Computed values

Crystal & Space group & Case & Functional & Remark & (+8/+4) defect level above the top of the valence band [eV] \\
\hline
monoclinic HfO₂ & P2₁/c, no. 14 & Si_Hf-S_O pair & r2SCAN & the host may rearrange around S_O–Si_Hf(+8); S_O–Si_Hf(+8) may not be converged; S_O–Si_Hf(+4) has rearranged away from the named sites; a level of S_O–Si_Hf may be missing & -0.11 \\